Measurements on CoPS (pyrite-type derivative, tetragonal) find a band gap of 0.4 eV (298 K). rMGGAC predicts that CoPS (space group P21/c) has a theoretical band gap of 0.90 eV. HSE06 hybrid DFT gives AgC2N3 (space group Pnma) (under biaxial strain of -1.5% in the (001) plane) a theoretical band gap of 4.69 eV.